Simulation summary

r2SCAN+rVV10 gives cubic HfW2(110)/orthorhombic ScGe(001) a W_sep of 3.85 J m⁻², a shortest distance across the interface of 2.46 Å and a ΔΦ (HfW2 relative to ScGe) of -0.04 eV. r2SCAN+rVV10 predicts that cubic LaRu2(100)/B2 LiTl(100) has a W_sep of 2.20 J m⁻², a shortest distance across the interface of 2.76 Å and a ΔΦ (LaRu2 relative to LiTl) of -0.133 eV.